First-principles data

Bi(HSeO3)(SeO3) (Cmc2_1), p-type carriers by r2SCAN+SOC → highest power factor over relaxation time (300 K) 9.0 ×10¹⁰ W/(m K² s), highest power factor over relaxation time (600 K) 14 ×10¹⁰ W/(m K² s), highest power factor over relaxation time (900 K) 16 ×10¹⁰ W/(m K² s)
C14H12Co3N2O12 (P-1) by r2SCAN+rVV10 → elastic constant (C44) 15.8 GPa, elastic constant (C55) 36.2 GPa, elastic constant (C66) 15.4 GPa, elastic constant (C14) -4.3 GPa, elastic constant (C15) -1.1 GPa, elastic constant (C16) 5.2 GPa
Ag3InGa2Se6 (I-4), vacant Ga site (Va_Ga), Wyckoff site 2b, x = 0, y = 0, z = 0.5 by r2SCAN+rVV10 with HSE06 band edges → transition level above valence band (-1/-2) 0.78 eV, transition level below conduction band (-1/-2) 0.48 eV, transition level above valence band (-2/-3) 1.09 eV, transition level below conduction band (-2/-3) 0.18 eV
BaCdBiBr (R-3m) by r2SCAN+SOC → formation energy -1.3 eV per atom
Sc5HfZr2 (Pbam) by r²SCAN → resistivity times mean free path along worst axis 25.6 ×10⁻¹⁶ Ω m²
Zr3S2Se4 (R3), uniaxial strain ∥ [0001]: +2%, transverse dimensions constant by HSE06+D3 (remark: without LO-TO splitting) → highest zone-center phonon 313 cm⁻¹
a-SiO2/Ge7Sn stack by r²SCAN (remark: a learned potential made the glass; this method failed its lab check) → insulator density 2.308 g/cm³, insulator's optical permittivity 2.179
Sr2ZrSe4 (Pbam) by r2SCAN+rVV10 → electron effective mass 0.76 electron masses
CuGa2AsS2 (I-4m2), H at an interstitial site (H_i) by r2SCAN with HSE06 band edges → transition level above valence band (+1/-1) 1.02 eV, transition level below conduction band (+1/-1) 0.15 eV
EuFeOSe (Cmc2_1) by r²SCAN → distance to the next valence band of its spin 0.00 eV
amorphous indium tin zinc aluminum oxide (Sn/(In+Sn+Zn+Al) = 0.18, Zn/(In+Sn+Zn+Al) = 0.09, Al/(In+Sn+Zn+Al) = 0.06) by r2SCAN+rVV10 (remark: a learned potential made the glass) → density 6.661 g/cm³, Young's modulus 121 GPa, mean coordination of the cations 5.60, mean bond length 2.125 Å, formation energy -1.85 eV/atom
La3RuAl (P-1) by r²SCAN → mean Bader charge (La) 0.94 e, mean Bader charge (Ru) -1.53 e, mean Bader charge (Al) -1.29 e